Calculated properties

| Crystal | Symmetry | Theory | Remark | Result |
|---|---|---|---|---|
| MgZr6O12 | R-3 | r²SCAN+rVV10 | - | total magnetic moment 1.92 μB per formula unit |
| MgFe2Al10 | Cmcm | r²SCAN | - | magnetic moment 0.00 μB/formula unit |
| trigonal Hg3Mn3Se4Te2 | P3m1, no. 156 | HSE | not the ground state | magnetic moment per formula unit 14.99 μB |
| tetragonal LaSb9As | P4/nmm, no. 129 | r²SCAN+rVV10 | - | total spin moment per formula unit 0.00 μB |
| tetragonal NpOI | P4/nmm, no. 129 | rMS-RPBEl | other calculations of this phase find no net moment | total moment μ_tot 4.00 μB per formula unit |
| orthorhombic Fe5Sn | Cmmm, no. 65 | LDA | - | magnetic moment 11.17 μB/formula unit |
| monoclinic Ag3CuTeS | P2_1, no. 4 | HSE06+D3 | - | total magnetic moment 0.00 μB/formula unit |
| monoclinic CaZnTaN3 | Cc, no. 9 | r²SCAN | - | magnetic moment 0.00 μB/formula unit |
| triclinic Mn4Fe4F25 | P1, no. 1 | r²SCAN+U | - | total magnetic moment 17.00 μB per formula unit |
| Ca3AlN3 | P4/mmm | r²SCAN | - | net magnetic moment 0.00 μB/formula unit |
| rhombohedral UPu6O12 | R-3, no. 148 | r²SCAN | - | total spin moment 30.00 μB/formula unit |
| CaCoV3O10 | P-1 | PBE+U | - | total spin moment per formula unit 0.00 μB |
| Cs3Pu4Cl12 | Im-3 | r²SCAN+U | - | magnetic moment 23.00 μB/formula unit |
| monoclinic MgTa2O6 | C2/m, no. 12 | HSE | - | net moment 0.00 μB/formula unit |
| Lu2Cu2Ga3 | Cmmm | r²SCAN | - | magnetic moment per formula unit 0.00 μB |
| Cu2CdSiTeS3 | Cm | HSE | - | magnetic moment per formula unit 0.00 μB |
| trigonal Ra2CdWO6 | P-3m1, no. 164 | r²SCANh | - | total magnetic moment per formula unit 0.00 μB |
| cubic Y3Ni6Zn2 | Im-3m, no. 229 | r²SCAN | - | total magnetic moment 0.00 μB per formula unit |
| Ti4GeB2N2 | P-6m2 | r²SCAN | - | total magnetic moment 0.00 μB per formula unit |
| trigonal Ca3PbSnAs2Se2 | P-3m1, no. 164 | r²SCAN+rVV10 | - | total spin moment per formula unit 0.00 μB |
| cubic PaCo2Sn | Fm-3m, no. 225 | r²SCAN | - | magnetic moment 2.83 μB per formula unit |
| tetragonal Hf4ZrCo5 | P4/mmm, no. 123 | GGA-PBEsol | doubtful | net magnetic moment 3.36 μB/formula unit |
| Ti5NbC5 | Cm | r²SCAN+rVV10 | - | net moment 0.00 μB/formula unit |
| rhombohedral Li3CoNi3Al7 | R3m, no. 160 | GGA-PBEsol | - | magnetic moment per formula unit 0.00 μB |
| L21 NbCo2Al | - | LDA | - | magnetic moment 1.76 μB per formula unit |
| cubic Co8Fe4SiGe3 | Pm-3m, no. 221 | OFR2 | - | total magnetic moment per formula unit 23.08 μB |
| Mg2Be8Se9S | P-4m2 | r²SCAN+rVV10 | - | magnetic moment per formula unit 0.00 μB |
| monoclinic Cr2F5 | C2/c, no. 15 | r²SCAN | other calculations of this phase find no net moment | total magnetic moment per formula unit 7.0 μB |
| Ni4Zn5Sb4 | P-43m | r²SCAN | - | magnetic moment 0.00 μB/formula unit |
| tetragonal La2IrAu3Ga4 | P-4m2, no. 115 | r²SCAN | - | magnetic moment 0.00 μB per formula unit |
| trigonal Ag3MnFe2O6 | P-3m1, no. 164 | r²SCAN | - | total moment μ_tot 0.00 μB per formula unit |
| trigonal Tl3Fe3O3(BO3)2 | P321, no. 150 | r²SCAN | the magnetic order is undecided | magnetic moment per formula unit 0.00 μB |